Simulation summary

[HSE06+SOC] Ca₂MgBiSb (Cmc2₁, no. 36): intrinsic Seebeck coefficient at room temperature with DOS scattering = 376 uV/K, intrinsic Seebeck coefficient at 600 K with DOS scattering = 144 uV/K, intrinsic Seebeck coefficient at 900 K with DOS scattering = 63 uV/K
[HSE06+SOC] magnesium indium selenide (R-3m, no. 166): intrinsic Seebeck coefficient at 900 K with DOS scattering = -635 uV/K
[HSE06+SOC] Sr₄Sn₄O₁₁ (P1, no. 1): intrinsic Seebeck coefficient at 900 K with DOS scattering = 321 uV/K
[HSE06+SOC] Ca₂CdAs₂ (Cmc2₁, no. 36): intrinsic Seebeck coefficient at 900 K with DOS scattering = -773 uV/K
[HSE06+SOC] LaPdScSe₃ (P2₁/m, no. 11): intrinsic Seebeck coefficient at room temperature with DOS scattering = -74 uV/K, intrinsic Seebeck coefficient at 600 K with DOS scattering = -104 uV/K, intrinsic Seebeck coefficient at 900 K with DOS scattering = -107 uV/K
[r2SCAN+SOC] BeGeAsP (I2₁2₁2₁, no. 24) (remark: The undoped crystal's own electrons and holes change the coefficient by 10 μV/K or more up to 10¹⁸ per cm³ at 900 K, and the second set's often at heavier doping and lower temperature too. Those values hang on the gap, and on giving electrons and holes the same relaxation time. r2SCAN usually makes a gap too narrow. HSE06 gives these bands a gap of 1.32 eV): intrinsic Seebeck coefficient at 600 K with DOS scattering = 46 uV/K, intrinsic Seebeck coefficient at 900 K with DOS scattering = 11 uV/K
[r2SCAN+SOC] Ca₃AsP (P2₁/c, no. 14) (remark: The undoped crystal's own electrons and holes change the coefficient by 10 μV/K or more up to 10¹⁸ per cm³ at 900 K, and the second set's often at heavier doping and lower temperature too. Those values hang on the gap, and on giving electrons and holes the same relaxation time. r2SCAN usually makes a gap too narrow. HSE06 gives these bands a gap of 1.48 eV): intrinsic Seebeck coefficient at 600 K with DOS scattering = -343 uV/K
[r2SCAN+SOC] SrSbSe₂F (P4/nmm, no. 129) (remark: The undoped crystal's own electrons and holes change the coefficient by 10 μV/K or more up to 10¹⁹ per cm³ at 300 K, up to 10¹⁹ at 600 K and up to 10²⁰ at 900 K, and the second set's often at heavier doping and lower temperature too. Those values, of which some even have their sign reversed, hang on the gap, and on giving electrons and holes the same relaxation time. r2SCAN usually makes a gap too narrow. HSE06 gives these bands a gap of 0.06 eV): intrinsic Seebeck coefficient at room temperature with DOS scattering = 51 uV/K, intrinsic Seebeck coefficient at 600 K with DOS scattering = 53 uV/K, intrinsic Seebeck coefficient at 900 K with DOS scattering = 45 uV/K
[r2SCAN+SOC] Ag₂SiSe₃ (Cmc2₁, no. 36) (remark: The undoped crystal's own electrons and holes change the coefficient by 10 μV/K or more up to 10¹⁸ per cm³ at 900 K, and the second set's often at heavier doping and lower temperature too. Those values hang on the gap, and on giving electrons and holes the same relaxation time. r2SCAN usually makes a gap too narrow. HSE06 gives these bands a gap of 1.47 eV): intrinsic Seebeck coefficient at 600 K with DOS scattering = -781 uV/K, intrinsic Seebeck coefficient at 900 K with DOS scattering = -522 uV/K
[HSE06+SOC] ThAs2 (Pnma): intrinsic Seebeck coefficient at room temperature with DOS scattering = 8 uV/K, intrinsic Seebeck coefficient at 600 K with DOS scattering = 4 uV/K, intrinsic Seebeck coefficient at 900 K with DOS scattering = 2 uV/K
[HSE06+SOC] Hg₂ZnS₃ (P3m1, no. 156): intrinsic Seebeck coefficient at 600 K with DOS scattering = -776 uV/K, intrinsic Seebeck coefficient at 900 K with DOS scattering = -508 uV/K
[HSE06+SOC] AgIn₂SbTe₂ (I-4m2, no. 119): intrinsic Seebeck coefficient at room temperature with DOS scattering = -468 uV/K, intrinsic Seebeck coefficient at 600 K with DOS scattering = -228 uV/K, intrinsic Seebeck coefficient at 900 K with DOS scattering = -154 uV/K
[HSE06+SOC] lead sulfide (Cmcm, no. 63): intrinsic Seebeck coefficient at 600 K with DOS scattering = -3 uV/K, intrinsic Seebeck coefficient at 900 K with DOS scattering = 62 uV/K
[HSE06+SOC] cubic hafnium(IV) nitride: intrinsic Seebeck coefficient at 900 K with DOS scattering = -758 uV/K
[r2SCAN+SOC] Li₂TaO₃ (C2/m, no. 12) (remark: The undoped crystal's own electrons and holes change the coefficient by 10 μV/K or more up to 10¹⁸ per cm³ at 600 K and up to 10¹⁹ at 900 K, and the second set's often at heavier doping and lower temperature too. Those values hang on the gap, and on giving electrons and holes the same relaxation time. r2SCAN usually makes a gap too narrow. HSE06 gives these bands a gap of 1.46 eV): intrinsic Seebeck coefficient at 600 K with DOS scattering = 142 uV/K, intrinsic Seebeck coefficient at 900 K with DOS scattering = 74 uV/K
[r2SCAN+SOC] MgCdGe₂As₄ (I-4, no. 82) (remark: The undoped crystal's own electrons and holes change the coefficient by 10 μV/K or more up to 10¹⁸ per cm³ at 900 K, and the second set's often at heavier doping and lower temperature too. Those values hang on the gap, and on giving electrons and holes the same relaxation time. r2SCAN usually makes a gap too narrow. HSE06 gives these bands a gap of 1.10 eV): intrinsic Seebeck coefficient at 600 K with DOS scattering = -618 uV/K, intrinsic Seebeck coefficient at 900 K with DOS scattering = -403 uV/K